Calculated properties

Calculations on Be vacancy in ZnBeTe2 in Pmn21 with r2SCAN+rVV10 with HSE06 band edges (remark: further charges may be stable) yield a transition level above valence band (-1/-2) of 0.41 eV and a transition level below conduction band (-1/-2) of 2.16 eV.
With HSE06, we obtain for Li on the Ca site (LiCa) in orthorhombic perovskite calcium zirconium sulfide a transition level above valence band (+1/-1) of 0.60 eV and a transition level below conduction band (+1/-1) of 1.43 eV.
Calculations on Ga on Ge's site in orthorhombic GeS in Pnma with HSE06 yield a transition level above valence band (+1/0) of 0.45 eV, a transition level below conduction band (+1/0) of 1.24 eV, a transition level above valence band (0/-1) of 0.69 eV and a transition level below conduction band (0/-1) of 1.00 eV.
Calculations on a F-site vacancy (VF) in L-Mg2NF with DD-RSH-CAM yield a transition level above valence band (+1/0) of 3.09 eV, a transition level below conduction band (+1/0) of 1.80 eV, a transition level above valence band (0/-1) of 3.91 eV and a transition level below conduction band (0/-1) of 0.97 eV.
Calculations on F on the Te site (FTe) in monoclinic BiTeI (bismuth telluroiodide) in P21/m with HSE06 yield a transition level above valence band (+1/-1) of 1.20 eV and a transition level below conduction band (+1/-1) of 0.53 eV.
Calculations on a pair made of N on the Te site and Al on the Zn site (NTe–AlZn) in ZnTe (zinc telluride) with HSE06 (remark: at or just beyond a band edge in HSE06) yield a transition level above valence band (0/-1) of 2.26 eV and a transition level below conduction band (0/-1) of -0.02 eV.
With HSE06, we obtain for Al on the Si site (AlSi) in monoclinic Ti2Pt2SnSi in Pm (crystallographic site 1a located at 0.25, 0, 0.24) a transition level above valence band (0/-1) of 0.03 eV and a transition level below conduction band (0/-1) of 1.41 eV.
With r2SCAN with HSE06 band edges, we obtain for an O interstitial (O_{i}) in beta-La2WO6 (remark: further charges may be stable) a transition level above valence band (+2/0) of 1.27 eV, a transition level below conduction band (+2/0) of 3.48 eV, a transition level above valence band (0/-2) of 2.38 eV and a transition level below conduction band (0/-2) of 2.37 eV.
Calculations on an O-site vacancy (VO) in cubic Sr6TiO8 in Fm-3m (crystallographic site 24e, x/a = 0.2, y/b = 0, z/c = 0) with r2SCAN with HSE06 band edges (remark: further charges may be stable) yield a transition level above valence band (+2/+1) of 2.83 eV, a transition level below conduction band (+2/+1) of 1.92 eV, a transition level above valence band (+1/0) of 4.01 eV and a transition level below conduction band (+1/0) of 0.73 eV.
With r2SCAN with HSE06 band edges, we obtain for a Lu interstitial (Lu_{i}) in rhombohedral Lu3ScO6 in R-3 a transition level above valence band (0/-1) of 5.60 eV and a transition level below conduction band (0/-1) of 0.35 eV.
Calculations on a N-on-Al antisite defect (NAl) in tetragonal InAlN2 in I-42d with r2SCAN with HSE06 band edges yield a transition level above valence band (+2/+1) of 1.16 eV, a transition level below conduction band (+2/+1) of 1.37 eV, a transition level above valence band (+1/0) of 2.33 eV and a transition level below conduction band (+1/0) of 0.20 eV.
With r2SCAN with HSE06 band edges, we obtain for a Ga interstitial (Ga_{i}) in chalcopyrite copper gallium diselenide a transition level above valence band (+1/0) of 1.34 eV and a transition level below conduction band (+1/0) of 0.01 eV.